Simulation summary

formula, symmetry, functional, result
MgK2Te2, Ibam, r2SCAN+rVV10, volume of the conventional unit cell (Z = 4) 738.6 Å³
lanthanum orthoantimonate, C2/c, HSE06, volume of the conventional unit cell 332.9 Å³; number of formula units Z 4; volume per atom 13.87 Å³
Cu29O16, R-3m, r2SCAN, "volume of the conventional unit cell (hexagonal axes, 135 atoms) 1774 Å³"
Ga6Yb, P4/nbm, r2SCAN, volume of the conventional unit cell (14 atoms) 269.9 Å³
Ga4In3Mg, C2/m, r2SCAN, volume of the conventional unit cell (16 atoms) 352.6 Å³; volume per atom 22.04 Å³
CdAg2SiSe4, I-42m, rMS-RPBEl, volume of the conventional unit cell (16 atoms) 420.1 Å³
ScW4Al8, I4/mmm, r2SCAN, volume of the conventional unit cell 440.7 Å³; number of formula units Z 2
Ga2CaAs2O7, R32, r2SCAN, "volume of the conventional unit cell (hexagonal axes, 36 atoms) 546.8 Å³"
Ni2Pd3Pt3, Immm, r2SCAN, volume of the conventional unit cell (16 atoms) 225.1 Å³
Sc4In2AsTe, Cmmm, HISS, volume of the conventional unit cell 387.8 Å³; number of formula units Z 2
BiPtS, P213, PBEsol, volume of the conventional unit cell (12 atoms) 248.8 Å³
Ge, P43212, LDA, volume of the conventional unit cell 244.1 Å³; number of atoms in the cell 12
Pd2GeSi, P4mm, WC, volume of the conventional unit cell 59.37 Å³; number of atoms in the cell 4
CaBa2Se, P4/nmm, r2SCAN, volume of the conventional unit cell (Z = 2) 362.6 Å³; volume per atom 45.33 Å³
potassium cyanamide, C2/m, MACE-MPA-0 (machine-learned potential), volume of the conventional unit cell 181.4 Å³; number of atoms in the cell 10
W12Nb4Ta10CsS4, P4/mmm, r2SCAN, volume of the conventional unit cell 570.4 Å³; number of formula units Z 1